We ran HSE06+SOC on n-type carriers in TeSe$_{3}$O$_{9}$ (Cc) and found that its Seebeck coefficient at 600 K and a carrier concentration of 1e+18 cm⁻³ is -690 μV K⁻¹, its Seebeck coefficient at 600 K and a carrier concentration of 1e+19 cm⁻³ is -492 μV K⁻¹, its Seebeck coefficient at 600 K and a carrier concentration of 1e+20 cm⁻³ is -294 μV K⁻¹ and its Seebeck coefficient at 600 K and a carrier concentration of 1e+21 cm⁻³ is -102 μV K⁻¹. We ran HSE06+SOC on holes in La5GaTe8 (I-4) and found that its Seebeck coefficient at 600 K and a carrier concentration of 1e+18 cm⁻³ is 643 μV K⁻¹, its Seebeck coefficient at 600 K and a carrier concentration of 1e+19 cm⁻³ is 445 μV K⁻¹, its Seebeck coefficient at 600 K and a carrier concentration of 1e+20 cm⁻³ is 249 μV K⁻¹ and its Seebeck coefficient at 600 K and a carrier concentration of 1e+21 cm⁻³ is 70 μV K⁻¹. We ran HSE06 on holes in Nd4O4Se3 (Amm2) and found that its Seebeck coefficient at 600 K and a carrier concentration of 1e+18 cm⁻³ is 695 μV K⁻¹, its Seebeck coefficient at 600 K and a carrier concentration of 1e+19 cm⁻³ is 497 μV K⁻¹, its Seebeck coefficient at 600 K and a carrier concentration of 1e+20 cm⁻³ is 299 μV K⁻¹ and its Seebeck coefficient at 600 K and a carrier concentration of 1e+21 cm⁻³ is 106 μV K⁻¹. When valence-band holes in lanthanum gallium aluminum oxide (La$_{3}$Ga$_{2}$AlO$_{9}$) (P$\bar{3}$m1) is calculated with r2SCAN+SOC, the Seebeck coefficient at 600 K and a carrier concentration of 1e+18 cm⁻³ is 849 μV K⁻¹, the Seebeck coefficient at 600 K and a carrier concentration of 1e+19 cm⁻³ is 651 μV K⁻¹, the Seebeck coefficient at 600 K and a carrier concentration of 1e+20 cm⁻³ is 453 μV K⁻¹ and the Seebeck coefficient at 600 K and a carrier concentration of 1e+21 cm⁻³ is 259 μV K⁻¹. When valence-band holes in WO(P$_{2}$O$_{7}$) (C2/m) is calculated with r2SCAN+SOC (remark: The holes are so heavy that they may hop rather than move in bands, which the calculation assumes), the Seebeck coefficient at 600 K and a carrier concentration of 1e+18 cm⁻³ is 766 μV K⁻¹, the Seebeck coefficient at 600 K and a carrier concentration of 1e+19 cm⁻³ is 567 μV K⁻¹, the Seebeck coefficient at 600 K and a carrier concentration of 1e+20 cm⁻³ is 368 μV K⁻¹ and the Seebeck coefficient at 600 K and a carrier concentration of 1e+21 cm⁻³ is 161 μV K⁻¹. We ran r2SCAN+SOC on n-type carriers in calcium cadmium germanide (CaCdGe) (P$\bar{6}$2m) (remark: The undoped crystal's own electrons and holes change the coefficient by 10 μV/K or more up to 10²⁰ per cm³ at 300 K, up to 10²⁰ at 600 K and up to 10²⁰ at 900 K, and the second set's often at heavier doping and lower temperature too. Those values hang on the overlap, and on giving electrons and holes the same relaxation time. r2SCAN can close a real gap. HSE06 gives these bands no gap) and found that its Seebeck coefficient at 600 K and a carrier concentration of 1e+18 cm⁻³ is -66 μV K⁻¹, its Seebeck coefficient at 600 K and a carrier concentration of 1e+19 cm⁻³ is -69 μV K⁻¹, its Seebeck coefficient at 600 K and a carrier concentration of 1e+20 cm⁻³ is -99 μV K⁻¹ and its Seebeck coefficient at 600 K and a carrier concentration of 1e+21 cm⁻³ is -84 μV K⁻¹. When valence-band holes in Ba$_{5}$Cd$_{2}$Sb$_{4}$O$_{2}$ (C2/m) is calculated with HSE06+SOC, the Seebeck coefficient at 600 K and a carrier concentration of 1e+18 cm⁻³ is 58 μV K⁻¹, the Seebeck coefficient at 600 K and a carrier concentration of 1e+19 cm⁻³ is 319 μV K⁻¹, the Seebeck coefficient at 600 K and a carrier concentration of 1e+20 cm⁻³ is 162 μV K⁻¹ and the Seebeck coefficient at 600 K and a carrier concentration of 1e+21 cm⁻³ is 52 μV K⁻¹. When valence-band holes in magnesium zinc selenide (MgZnSe$_{2}$) (P$\bar{4}$m2) is calculated with r2SCAN+SOC, the Seebeck coefficient at 600 K and a carrier concentration of 1e+18 cm⁻³ is 655 μV K⁻¹, the Seebeck coefficient at 600 K and a carrier concentration of 1e+19 cm⁻³ is 458 μV K⁻¹, the Seebeck coefficient at 600 K and a carrier concentration of 1e+20 cm⁻³ is 266 μV K⁻¹ and the Seebeck coefficient at 600 K and a carrier concentration of 1e+21 cm⁻³ is 114 μV K⁻¹. We ran HSE06+SOC on n-type carriers in SrP$_{2}$O$_{6}$ (P2$_{1}$/c) and found that its Seebeck coefficient at 600 K and a carrier concentration of 1e+18 cm⁻³ is -496 μV K⁻¹, its Seebeck coefficient at 600 K and a carrier concentration of 1e+19 cm⁻³ is -300 μV K⁻¹ and its Seebeck coefficient at 600 K and a carrier concentration of 1e+20 cm⁻³ is -128 μV K⁻¹. We ran HSE06+SOC on electrons in HfS2 (R-3m) and found that its Seebeck coefficient at 600 K and a carrier concentration of 1e+18 cm⁻³ is -661 μV K⁻¹, its Seebeck coefficient at 600 K and a carrier concentration of 1e+19 cm⁻³ is -463 μV K⁻¹, its Seebeck coefficient at 600 K and a carrier concentration of 1e+20 cm⁻³ is -268 μV K⁻¹ and its Seebeck coefficient at 600 K and a carrier concentration of 1e+21 cm⁻³ is -101 μV K⁻¹. When electrons in Gd2S3-type Sc2O3 (Pnma) is calculated with r2SCAN+SOC, the Seebeck coefficient at 600 K and a carrier concentration of 1e+18 cm⁻³ is -564 μV K⁻¹, the Seebeck coefficient at 600 K and a carrier concentration of 1e+19 cm⁻³ is -367 μV K⁻¹, the Seebeck coefficient at 600 K and a carrier concentration of 1e+20 cm⁻³ is -181 μV K⁻¹ and the Seebeck coefficient at 600 K and a carrier concentration of 1e+21 cm⁻³ is -53 μV K⁻¹. When n-type carriers in frankdicksonite (BaF$_{2}$) is calculated with HSE06+SOC, the Seebeck coefficient at 600 K and a carrier concentration of 1e+18 cm⁻³ is -494 μV K⁻¹, the Seebeck coefficient at 600 K and a carrier concentration of 1e+19 cm⁻³ is -298 μV K⁻¹, the Seebeck coefficient at 600 K and a carrier concentration of 1e+20 cm⁻³ is -125 μV K⁻¹ and the Seebeck coefficient at 600 K and a carrier concentration of 1e+21 cm⁻³ is -79 μV K⁻¹. When n-type carriers in monazite-type CaSeO$_{4}$ is calculated with HSE06+SOC, the Seebeck coefficient at 600 K and a carrier concentration of 1e+18 cm⁻³ is -501 μV K⁻¹, the Seebeck coefficient at 600 K and a carrier concentration of 1e+19 cm⁻³ is -305 μV K⁻¹ and the Seebeck coefficient at 600 K and a carrier concentration of 1e+20 cm⁻³ is -130 μV K⁻¹. We ran r2SCAN+SOC on valence-band holes in Th$_{2}$B$_{2}$C$_{3}$ (Pnnm) (remark: The undoped crystal's own electrons and holes change the coefficient by 10 μV/K or more up to 10²¹ per cm³ at 300 K, up to 10²¹ at 600 K and up to 10²¹ at 900 K, and the second set's often at heavier doping and lower temperature too. Those values, of which some even have their sign reversed, hang on the overlap, and on giving electrons and holes the same relaxation time. r2SCAN can close a real gap. HSE06 gives these bands no gap) and found that its Seebeck coefficient at 600 K and a carrier concentration of 1e+18 cm⁻³ is -28 μV K⁻¹, its Seebeck coefficient at 600 K and a carrier concentration of 1e+19 cm⁻³ is -28 μV K⁻¹, its Seebeck coefficient at 600 K and a carrier concentration of 1e+20 cm⁻³ is -28 μV K⁻¹ and its Seebeck coefficient at 600 K and a carrier concentration of 1e+21 cm⁻³ is -20 μV K⁻¹. We ran r2SCAN+SOC on holes in Ba2Ca(BO3)2 (C2/m) and found that its Seebeck coefficient at 600 K and a carrier concentration of 1e+18 cm⁻³ is 789 μV K⁻¹, its Seebeck coefficient at 600 K and a carrier concentration of 1e+19 cm⁻³ is 591 μV K⁻¹, its Seebeck coefficient at 600 K and a carrier concentration of 1e+20 cm⁻³ is 393 μV K⁻¹ and its Seebeck coefficient at 600 K and a carrier concentration of 1e+21 cm⁻³ is 201 μV K⁻¹. When n-type carriers in NaAlP$_{2}$O$_{7}$ (P2$_{1}$/c) is calculated with HSE06+SOC, the Seebeck coefficient at 600 K and a carrier concentration of 1e+18 cm⁻³ is -493 μV K⁻¹, the Seebeck coefficient at 600 K and a carrier concentration of 1e+19 cm⁻³ is -298 μV K⁻¹ and the Seebeck coefficient at 600 K and a carrier concentration of 1e+20 cm⁻³ is -123 μV K⁻¹. We ran HSE06+SOC on n-type carriers in As$_{2}$SeS$_{2}$ (R$\bar{3}$m) and found that its Seebeck coefficient at 600 K and a carrier concentration of 1e+18 cm⁻³ is -543 μV K⁻¹, its Seebeck coefficient at 600 K and a carrier concentration of 1e+19 cm⁻³ is -349 μV K⁻¹, its Seebeck coefficient at 600 K and a carrier concentration of 1e+20 cm⁻³ is -182 μV K⁻¹ and its Seebeck coefficient at 600 K and a carrier concentration of 1e+21 cm⁻³ is -115 μV K⁻¹. We ran r2SCAN+SOC on valence-band holes in barium platinum arsenide (BaPtAs) (P2$_{1}$3) (remark: The undoped crystal's own electrons and holes change the coefficient by 10 μV/K or more up to 10²¹ per cm³ at 300 K, up to 10²¹ at 600 K and up to 10²¹ at 900 K, and the second set's often at heavier doping and lower temperature too. Those values, of which some even have their sign reversed, hang on the overlap, and on giving electrons and holes the same relaxation time. r2SCAN can close a real gap. HSE06 gives these bands no gap) and found that its Seebeck coefficient at 600 K and a carrier concentration of 1e+18 cm⁻³ is 9 μV K⁻¹, its Seebeck coefficient at 600 K and a carrier concentration of 1e+19 cm⁻³ is 9 μV K⁻¹, its Seebeck coefficient at 600 K and a carrier concentration of 1e+20 cm⁻³ is 12 μV K⁻¹ and its Seebeck coefficient at 600 K and a carrier concentration of 1e+21 cm⁻³ is 23 μV K⁻¹. When n-type carriers in lithium silver oxide (LiAg$_{3}$O$_{2}$) (Ibam) is calculated with HSE06+SOC, the Seebeck coefficient at 600 K and a carrier concentration of 1e+18 cm⁻³ is -592 μV K⁻¹, the Seebeck coefficient at 600 K and a carrier concentration of 1e+19 cm⁻³ is -394 μV K⁻¹, the Seebeck coefficient at 600 K and a carrier concentration of 1e+20 cm⁻³ is -203 μV K⁻¹ and the Seebeck coefficient at 600 K and a carrier concentration of 1e+21 cm⁻³ is -67 μV K⁻¹. We ran r2SCAN+SOC on n-type carriers in yttrium bismuth oxide (YBiO$_{3}$) (Pnma) and found that its Seebeck coefficient at 600 K and a carrier concentration of 1e+18 cm⁻³ is -754 μV K⁻¹, its Seebeck coefficient at 600 K and a carrier concentration of 1e+19 cm⁻³ is -556 μV K⁻¹, its Seebeck coefficient at 600 K and a carrier concentration of 1e+20 cm⁻³ is -358 μV K⁻¹ and its Seebeck coefficient at 600 K and a carrier concentration of 1e+21 cm⁻³ is -164 μV K⁻¹. When n-type carriers in magnesium aluminum chloride (MgAl$_{2}$Cl$_{8}$) (C2/c) is calculated with HSE06+SOC, the Seebeck coefficient at 600 K and a carrier concentration of 1e+18 cm⁻³ is -482 μV K⁻¹, the Seebeck coefficient at 600 K and a carrier concentration of 1e+19 cm⁻³ is -287 μV K⁻¹ and the Seebeck coefficient at 600 K and a carrier concentration of 1e+20 cm⁻³ is -117 μV K⁻¹. We ran HSE06+SOC on electrons in monoclinic NaSbS2 (C2/c) and found that its Seebeck coefficient at 600 K and a carrier concentration of 1e+18 cm⁻³ is -658 μV K⁻¹, its Seebeck coefficient at 600 K and a carrier concentration of 1e+19 cm⁻³ is -460 μV K⁻¹, its Seebeck coefficient at 600 K and a carrier concentration of 1e+20 cm⁻³ is -267 μV K⁻¹ and its Seebeck coefficient at 600 K and a carrier concentration of 1e+21 cm⁻³ is -97 μV K⁻¹. When valence-band holes in phase III KNO$_{3}$ is calculated with r2SCAN+SOC, the Seebeck coefficient at 600 K and a carrier concentration of 1e+18 cm⁻³ is 781 μV K⁻¹, the Seebeck coefficient at 600 K and a carrier concentration of 1e+19 cm⁻³ is 583 μV K⁻¹, the Seebeck coefficient at 600 K and a carrier concentration of 1e+20 cm⁻³ is 385 μV K⁻¹ and the Seebeck coefficient at 600 K and a carrier concentration of 1e+21 cm⁻³ is 195 μV K⁻¹. When n-type carriers in calcium copper oxide (CaCu$_{2}$O$_{4}$) (I4$_{1}$/a) is calculated with r2SCAN+SOC (remark: The undoped crystal's own electrons and holes change the coefficient by 10 μV/K or more up to 10¹⁹ per cm³ at 900 K, and the second set's often at heavier doping and lower temperature too. Those values hang on the gap, and on giving electrons and holes the same relaxation time. r2SCAN usually makes a gap too narrow), the Seebeck coefficient at 600 K and a carrier concentration of 1e+18 cm⁻³ is -703 μV K⁻¹, the Seebeck coefficient at 600 K and a carrier concentration of 1e+19 cm⁻³ is -511 μV K⁻¹, the Seebeck coefficient at 600 K and a carrier concentration of 1e+20 cm⁻³ is -314 μV K⁻¹ and the Seebeck coefficient at 600 K and a carrier concentration of 1e+21 cm⁻³ is -130 μV K⁻¹.